Within hybrid DFT (HSE06), Si substituting for C (next to 2 Ti and 4 Zr) in ZrTi2C3 (I4/mmm) (1 in 15) is found to have a substitution energy E_sub of 3.8 eV.

Within optB88-vdW, substitutional iron on the aluminum site (site 1 of 3) in Al₃In₃NP₅ (P3m1, trigonal) (on 1 of 9 sublattice sites) (remark: doubtful: it includes the strain energy of another functional's geometry) is found to have a substitution energy E_sub of 2.5 eV.

C substituting for O in Ag5Pb2O6 (P-31m) (1 in 12) was studied in DFT (PBEsol), where its substitution energy E_sub equals 4.9 eV.

Within DFT (r2SCAN), substitutional scandium on the palladium site in L12 FePd₃ (on 1 of 24 sublattice sites) (remark: doubtful: it includes the strain energy of another functional's geometry) is found to have a substitution energy E_sub of -1.6 eV.

Within r2SCAN+SOC, Cd substituting for In in Ca2PdIn (P4/mmm) (1 in 8) (remark: doubtful: it includes the strain energy of another functional's geometry) is found to have a substitution energy E_sub of 0.3 eV.

Within PET-OMat-S (machine-learned potential), substitutional tin on the aluminum site (site 1 of 3) in Al₄In₃MgSr₂ (P4̄m2, tetragonal) (on 1 of 16 sublattice sites) is found to have a substitution energy E_sub of 0.0 eV.

Substitutional aluminum on the molybdenum site (6-fold site) in B₂Mo₃ (P4/mbm, tetragonal) (on 1 of 18 sublattice sites) was studied in hybrid DFT (HSE06), where its substitution energy E_sub equals 0.9 eV.

Within OFR2, substitutional niobium on the titanium site in CoCrTi₂ (Fm3̄m, cubic) (on 1 of 16 sublattice sites) (remark: doubtful: it includes the strain energy of another functional's geometry) is found to have a substitution energy E_sub of 0.4 eV.